Computed values

[a constant relaxation time in r2SCAN with spin-orbit coupling] mercuric oxide (HgO) [F-43m, no. 216], temperature: 300: Seebeck coefficient without doping at 300 K = -15 μV/K
[a constant relaxation time in r2SCAN with spin-orbit coupling] ordered Na0.5Li0.5ZnBi [P-3m1, no. 164], temperature: 300: Seebeck coefficient without doping at 300 K = -46 μV/K